DFT results

crystal; space group; method; result
YPrCl₃; C2/m, monoclinic; r2SCAN+rVV10; "volume of the conventional unit cell 547.4 Å³; number of atoms in the cell 20"
LiMgH3; R3c; r2SCAN; volume of the unit cell (hexagonal axes, 30 atoms) 280.8 Å³